Calculated properties

PET-OMat-S+D3(BJ) (machine-learned potential) run on 18H-SiC finished: unit cell volume = 369.7 Å³, number of formula units Z = 18, volume per atom = 10.27 Å³
r2SCAN+U run on tetragonal BaLa2NiO5 (P4/nmm) finished: unit cell volume (18 atoms) = 274.3 Å³